Simulation summary

According to r²SCAN+U, CoKP$_3$O$_9$ (space group P-6c2) has a Weiss constant θ of -7.4 K.